ScPd14Ga in P4/mmm by r2SCAN meta-GGA → energy above the convex hull 28 meV per atom, cohesive energy per atom 4.36 eV atom⁻¹, Fermi-level density of states 0.95 per eV per atom, band-structure Sommerfeld coefficient γ_band 35.7 mJ/(mol K²), density 11.07 g cm⁻³
AgIr2Sc3 in P4/mmm by r2SCAN meta-GGA → energy above the convex hull 0.0 meV per atom, cohesive energy per atom 5.73 eV atom⁻¹, Fermi-level density of states 0.43 per eV per atom, band-structure Sommerfeld coefficient γ_band 6.12 mJ/(mol K²), density 9.80 g cm⁻³, ΔEf with SOC -0.851 eV atom⁻¹
Zr4NbAu3 in P4/mmm by r2SCAN meta-GGA → energy above the convex hull 77 meV per atom, cohesive energy per atom 5.33 eV atom⁻¹, Fermi-level density of states 0.95 per eV per atom, band-structure Sommerfeld coefficient γ_band 17.92 mJ/(mol K²), density 10.87 g cm⁻³, ΔEf with SOC -0.418 eV atom⁻¹
Hf2NbSn in P4/mmm by r2SCAN meta-GGA → energy above the convex hull 12 meV per atom, cohesive energy per atom 5.88 eV atom⁻¹, Fermi-level density of states 0.63 per eV per atom, band-structure Sommerfeld coefficient γ_band 5.92 mJ/(mol K²), density 11.58 g cm⁻³, ΔEf with SOC -0.281 eV atom⁻¹
AuLa4Te3 in Cmmm by r2SCAN+rVV10 → energy above the convex hull 23 meV per atom, cohesive energy per atom 5.11 eV atom⁻¹, Fermi-level density of states 0.71 per eV per atom, band-structure Sommerfeld coefficient γ_band 13.44 mJ/(mol K²), density 7.15 g cm⁻³, ΔEf with SOC -1.582 eV atom⁻¹
LaIr2Al3 in P6/mmm by r2SCAN meta-GGA → energy above the convex hull 113 meV per atom, cohesive energy per atom 5.65 eV atom⁻¹, Fermi-level density of states 0.40 per eV per atom, band-structure Sommerfeld coefficient γ_band 5.58 mJ/(mol K²), density 9.25 g cm⁻³, ΔEf with SOC -0.819 eV atom⁻¹
GeNRhSr in P4/nmm by r2SCAN meta-GGA → energy above the convex hull 0.0 meV per atom, cohesive energy per atom 4.82 eV atom⁻¹, Fermi-level density of states 0.12 per eV per atom, band-structure Sommerfeld coefficient γ_band 1.16 mJ/(mol K²), density 6.48 g cm⁻³
IrPtGa4 in I41/amd by r2SCAN meta-GGA → energy above the convex hull 35 meV per atom, cohesive energy per atom 4.56 eV atom⁻¹, Fermi-level density of states 0.43 per eV per atom, band-structure Sommerfeld coefficient γ_band 6.12 mJ/(mol K²), density 10.72 g cm⁻³, ΔEf with SOC -0.514 eV atom⁻¹
NiTi3Zn2 in P4/mmm by r2SCAN meta-GGA → energy above the convex hull 40 meV per atom, cohesive energy per atom 3.88 eV atom⁻¹, Fermi-level density of states 0.43 per eV per atom, band-structure Sommerfeld coefficient γ_band 6.12 mJ/(mol K²), density 6.23 g cm⁻³
Au2IrY8 in C2/m by r2SCAN meta-GGA → energy above the convex hull 46 meV per atom, cohesive energy per atom 4.83 eV atom⁻¹, Fermi-level density of states 0.54 per eV per atom, band-structure Sommerfeld coefficient γ_band 14.1 mJ/(mol K²), density 7.32 g cm⁻³, ΔEf with SOC -0.575 eV atom⁻¹
Au4PdY in R3m by r2SCAN meta-GGA → energy above the convex hull 13 meV per atom, cohesive energy per atom 4.21 eV atom⁻¹, Fermi-level density of states 0.48 per eV per atom, band-structure Sommerfeld coefficient γ_band 6.84 mJ/(mol K²), density 14.36 g cm⁻³, ΔEf with SOC -0.571 eV atom⁻¹
AuMo6Te6 in C2 by r2SCAN+rVV10 → energy above the convex hull 20 meV per atom, cohesive energy per atom 4.43 eV atom⁻¹, Fermi-level density of states 0.35 per eV per atom, band-structure Sommerfeld coefficient γ_band 10.8 mJ/(mol K²), density 7.82 g cm⁻³, ΔEf with SOC -0.206 eV atom⁻¹
MgNi4Al3 in R-3m by r2SCAN meta-GGA → energy above the convex hull 12 meV per atom, cohesive energy per atom 4.43 eV atom⁻¹, Fermi-level density of states 0.45 per eV per atom, band-structure Sommerfeld coefficient γ_band 8.40 mJ/(mol K²), density 5.81 g cm⁻³
Ga5Pd3Y2 in Ibam by r2SCAN meta-GGA → energy above the convex hull 0.0 meV per atom, cohesive energy per atom 4.29 eV atom⁻¹, Fermi-level density of states 0.45 per eV per atom, band-structure Sommerfeld coefficient γ_band 10.6 mJ/(mol K²), density 7.71 g cm⁻³
AsO2Pu2 in P-3m1 by r2SCAN meta-GGA → energy above the convex hull 5 meV per atom, cohesive energy per atom 5.72 eV atom⁻¹, Fermi-level density of states 0.84 per eV per atom, band-structure Sommerfeld coefficient γ_band 9.95 mJ/(mol K²), density 10.9 g cm⁻³, ΔEf with SOC -2.715 eV atom⁻¹
La3P4Pt4 in Immm by r2SCAN meta-GGA → energy above the convex hull 95 meV per atom, cohesive energy per atom 5.68 eV atom⁻¹, Fermi-level density of states 0.33 per eV per atom, band-structure Sommerfeld coefficient γ_band 8.5 mJ/(mol K²), density 10.15 g cm⁻³, ΔEf with SOC -1.294 eV atom⁻¹
Eu2CdAs2 in Cmc21 by r2SCAN+rVV10 → energy above the convex hull 0.0 meV per atom, cohesive energy per atom 3.61 eV atom⁻¹, Fermi-level density of states 0.10 per eV per atom, band-structure Sommerfeld coefficient γ_band 1.15 mJ/(mol K²), density 7.06 g cm⁻³
Ga3SnV12 in Pmmm by r2SCAN meta-GGA → energy above the convex hull 44 meV per atom, cohesive energy per atom 4.44 eV atom⁻¹, Fermi-level density of states 0.96 per eV per atom, band-structure Sommerfeld coefficient γ_band 36.2 mJ/(mol K²), density 6.88 g cm⁻³, ΔEf with SOC -0.201 eV atom⁻¹
Y2NbRuSi2 in P-4m2 by r2SCAN meta-GGA → energy above the convex hull 84 meV per atom, cohesive energy per atom 5.77 eV atom⁻¹, Fermi-level density of states 0.57 per eV per atom, band-structure Sommerfeld coefficient γ_band 8.04 mJ/(mol K²), density 6.01 g cm⁻³
GaMg14Ni in Amm2 by r2SCAN meta-GGA → energy above the convex hull 83 meV per atom, cohesive energy per atom 1.95 eV atom⁻¹, Fermi-level density of states 0.35 per eV per atom, band-structure Sommerfeld coefficient γ_band 13.1 mJ/(mol K²), density 2.34 g cm⁻³
In5NiSr in P4/mmm by r2SCAN meta-GGA → energy above the convex hull 63 meV per atom, cohesive energy per atom 2.94 eV atom⁻¹, Fermi-level density of states 0.40 per eV per atom, band-structure Sommerfeld coefficient γ_band 6.58 mJ/(mol K²), density 7.14 g cm⁻³
Ga2Sr3 in I4/mmm by r2SCAN+rVV10 → energy above the convex hull 68 meV per atom, cohesive energy per atom 2.73 eV atom⁻¹, Fermi-level density of states 0.39 per eV per atom, band-structure Sommerfeld coefficient γ_band 4.55 mJ/(mol K²), density 3.97 g cm⁻³
BInNiRh2 in P4/mmm by r2SCAN meta-GGA → energy above the convex hull 5 meV per atom, cohesive energy per atom 5.23 eV atom⁻¹, Fermi-level density of states 0.11 per eV per atom, band-structure Sommerfeld coefficient γ_band 1.30 mJ/(mol K²), density 9.87 g cm⁻³
Nb5Ru6Sn in Immm by r2SCAN meta-GGA → energy above the convex hull 48 meV per atom, cohesive energy per atom 6.38 eV atom⁻¹, Fermi-level density of states 0.84 per eV per atom, band-structure Sommerfeld coefficient γ_band 23.8 mJ/(mol K²), density 10.38 g cm⁻³, ΔEf with SOC -0.280 eV atom⁻¹